Calculated properties

HSE06 + SOC predicts that Ba6BiP3 (space group P21/m) has an electrical conductivity per relaxation time σ/τ of the undoped material at 600 K of 0.0029 ×10¹⁸ per Ω m s and an electrical conductivity per relaxation time σ/τ of the undoped material at 900 K of 0.061 ×10¹⁸ per Ω m s. r2SCAN+rVV10 predicts that P42/mnm tantalum dioxide (100) grown on R-3m GST124(0001) has a minimum interfacial distance of 2.73 Å. r2SCAN predicts that V6O (space group P-31m) has a density of 6.171 g/cm³, a mean distance to the closest neighbouring atom of 1.984 Å, a unit-cell parameter a of 4.646 Å, a unit cell dimension c of 4.630 Å and a d_avg (V site to first-shell neighbours) of 1.984 Å. r2SCAN predicts that K2Te2O5 (space group P21/c) (at 300 K) has a median heat-carrier MFP of 13 nm, a median speed of heat-carrying phonons of 1.8 km s⁻¹ and a median lifetime of the phonons responsible for heat conduction of 6.4 ps. HSE06 predicts that Mn4GaAl (space group Cmmm) has an average volume per atom of 11.3 Å^3/atom. r2SCAN + SOC predicts that AgHg2InTe4 (space group I-42m) (remark: The undoped crystal's own electrons and holes change the coefficient by 10 μV/K or more up to 10¹⁹ per cm³ at 300 K, up to 10¹⁹ at 600 K and up to 10²⁰ at 900 K, and the second set's often at heavier doping and lower temperature too. Those values, of which some even have their sign reversed, hang on the gap, and on giving electrons and holes the same relaxation time. r2SCAN usually makes a gap too narrow. HSE06 gives these bands a gap of 0.25 eV) has an undoped a-axis Seebeck coefficient at 300 K of -73 μV K⁻¹, an undoped a-axis Seebeck coefficient at 600 K of -65 μV K⁻¹, an undoped a-axis Seebeck coefficient at 900 K of -59 μV K⁻¹, a Seebeck tensor component Scc at 300 K without doping of -70 μV K⁻¹, a Seebeck tensor component Scc at 600 K without doping of -62 μV K⁻¹ and a Seebeck tensor component Scc at 900 K without doping of -54 μV K⁻¹. r2SCAN gives YFeAl3 (space group Pnma) an incompressibility of 88 GPa. HSE06 gives CaPdCoP2 (space group F222) a mean density of states in a window of roughly ±0.4 eV centred on EF of 0.251 states/eV per atom, a spin polarization P close to the Fermi level of -19.96 % and a maximum local spin moment of 1.853 μ_B. r2SCAN+U gives MgV3O6 (space group P1) a net magnetization of 0.52 T. r2SCAN predicts that MgZrIrIn (space group F-43m) has a CBM effective mass of 1.06 m₀. r2SCAN+U, scaled to measurement gives lizardite-1T (Mg3Si2O5(OH)4) a r²SCAN+U emission energy Eem of Mn²⁺ of 1.60 eV. r2SCAN gives an Al–Ga defect pair (Al(Hf)–Ga(Hf)) in HZO (space group Pc) (ordered alloy structure) a binding energy Eb (Al(Hf)⁻ + Ga(Hf)⁻ ⇌ (Al(Hf)-Ga(Hf))²⁻, positive = bound) of 0.15 eV. r2SCAN gives the (20-1) surface of BeSiAsP (space group Cc) a surface formation energy of 1.10 J/m². r2SCAN+U+rVV10 predicts that CaInVCl6 (space group P312) has an average volume per atom of 28.6 Å^3/atom. r2SCAN+rVV10 gives CH3EuO7S (space group P41) an opposite-spin valence band edge below the VBM of 0.15 eV and a conduction band edge splitting ΔEc between spin channels of 3.92 eV. HSE06+BSE gives Ge2SnClF7 (space group Cm) a binding energy of the first direct exciton of 1.181 eV, an energy of the first bright exciton of 3.379 eV and a refractive index at λ = 589 nm from the Bethe–Salpeter equation of 1.903. r2SCAN predicts that V2WO8 (space group Cm) has an electron effective mass for density of states calculations of 2.4 m₀, an effective density of states in the conduction band at 300 K of 9.2e+19 per cm³, an energy separation between the two lowest conduction bands of 0.89 eV, a hole effective mass of 2.5 m₀, a valence-band density-of-states effective mass of 4.0 m₀ and a Nv at 300 K of 2e+20 per cm³. r2SCAN predicts that V5C2 (space group C2/m) has a magnetic moment per atom of 0.00 μB/atom. r2SCAN predicts that Sr2MgGeN (space group P4/mmm) has an average interband dielectric loss factor ε″ over the 800–2500 nm band of 7.1. r2SCAN gives LaAuAsO (space group P4/nmm) a 5d orbital population per La atom (occupied states) of 1.4, a DOS-weighted average of E − EF over occupied La 5d states of -3.89 eV, a 4f orbital population per La atom (occupied states) of 0.2, a DOS-weighted average of E − EF over occupied La 4f states of -2.83 eV, a 5d orbital population per Au atom (occupied states) of 9.6 and a DOS-weighted average of E − EF over occupied Au 5d states of -4.65 eV. r2SCAN predicts that sodium orthotantalate (120) (space group Pmn21) has a surface formation energy of 0.43 J/m². r2SCAN+U predicts that FeO3 (space group C2/m) has a largest site-resolved magnetic moment of 3.84 μ_B, a net magnetization of 0.00 T and a min(E_non-FM) − EFM of -66 meV per magnetic atom. r2SCAN predicts that the (121) surface of RhPt4 (space group I4/m) (ending in RhPt4 over RhPt4) has a tensile surface stress τ averaged over in-plane directions of 4.5 N/m. PBEsol predicts that BaPbSe2 (space group P4/mmm) has a lowest optical phonon frequency at Γ (imaginary shown as negative) of -54.59 cm^-1.